Computed values

1. Au2Ca3 [R-3, rhombohedral]: r2SCAN reflectance (450 nm) 66 %, reflectance (550 nm) 71 %, reflectance (633 nm) 71 %, reflectance (650 nm) 71 %
2. Sb3Se2 [R-3m, rhombohedral]: r2SCAN+rVV10 reflectance (450 nm) 62 %, reflectance (550 nm) 61 %, reflectance (633 nm) 53 %, reflectance (650 nm) 51 %
3. In2ZnAg6 [P42/mnm, tetragonal]: r2SCAN reflectance (450 nm) 67 %, reflectance (550 nm) 74 %, reflectance (633 nm) 80 %, reflectance (650 nm) 81 %
4. PdAs [P63/mmc]: r2SCAN reflectance (450 nm) 57 %, reflectance (550 nm) 66 %, reflectance (633 nm) 73 %, reflectance (650 nm) 75 %
5. W4Nb [C2/m, monoclinic]: r2SCAN reflectance (450 nm) 53 %, reflectance (550 nm) 54 %, reflectance (633 nm) 58 %, reflectance (650 nm) 59 %